formula  space group  system  functional  remark  result
CaMgMnGa2  P4/mmm  -  r²SCAN  -  net magnetic moment 0.2 μB per atom
Pd5Se8  F-43m  -  r²SCAN  -  ratio of the second-greatest to the greatest of the three principal plasma energies 1; share of sunlight that a flat surface absorbs 46 %; transmittance of daylight through a film 10 nm thick 26 %; plasmonic quality −ε1/ε2 at 633 nm 0.03; reflectance at 633 nm 57 %; contrast of the reflectance between polarisations at 633 nm 0 points
Y12Cu6Al  Im-3  -  r²SCAN  -  absorption of a small sphere in water (400 to 700 nm) 23 μm²/μm³; absorption of a small sphere in water (700 to 1350 nm) 5.5 μm²/μm³
ordered Sn0.25Si0.25Ge0.5  P3m1  at 1.5 GPa  PET-MAD-S 1.6 (machine-learned potential)  -  volume 24 Å³ per atom
Ni2MnSi  Fm-3m  -  r²SCAN  -  bulk modulus 195 GPa
Pt7Cu  Fm-3m  at 600 K  r²SCAN  -  median free path (heat carriers) 5.1 nm; median speed (heat carriers) 1.7 km/s; median lifetime (heat carriers) 2.5 ps
Co2Pd2AsP  P4mm  -  r²SCAN  -  formation energy -0.4 eV per atom
Pb9TiO11  P4  -  r²SCAN and r²SCAN+rVV10  signs depend on the cell's orientation  Pockels coefficient (r33) -0.54 pm/V; Pockels coefficient (r51) 0.39 pm/V; Pockels coefficient (r13) -0.35 pm/V; Pockels coefficient (r41) -0.20 pm/V